Simulation summary

ilmenite-type CuVO3 [R-3], temperature: 300, bands: hse06, doping: 19 by r²SCAN's bands fitted to HSE06's (with spin-orbit coupling) -> E_g used (HSE06+SOC, < 0 for band overlap) 1.43 eV